Computed values

Within WC, SrZrSbAsO8 (#8) (remark: doubtful: it includes the strain energy of another functional's geometry) is found to have an E_form of -2.0 eV atom⁻¹.